Calculated properties

Within r2SCAN+rVV10 with HSE06 band edges, fcc Au(111) deposited on hexagonal WS₂(0001) (remark: this method failed a lab check: a barrier's change between two metals on one substrate) is found to have a ΦBn of 0.800 eV and a ΦBp of 0.704 eV. Within HSE06 hybrid DFT, Ga₄Al₂O₉ (P3̄c1) is found to have a calculated minimum direct energy gap of 5.70 eV and a bandgap calculated with spin–orbit coupling (SOC) of 5.56 eV. Ga₆P₂As₃Sb (P4̄m2) ((001) plane strained biaxially by +3%) was studied in SevenNet-0 (machine-learned potential), where its wavenumber of the lowest-lying optical phonon at the Brillouin zone centre (negative if imaginary) equals 42.66 cm-1. Within r2SCAN meta-GGA, glassy iron-boron-phosphorus (66 at.% Fe, 12 at.% B and 22 at.% P) (remark: a learned potential made the glass; this method failed its lab check) is found to have a phononic thermal conductivity kph at 300 K of 0.77 W/mK.